| crystal | space group | method | percent change in lattice parameter a per 1% change in volume | percent change in lattice parameter b per 1% change in volume | linear strain along c (%) per 1% increase in volume |
|---|---|---|---|---|---|
| CuInO(PO4) | Pnma | r²SCAN | 0.50 | 0.24 | 0.25 |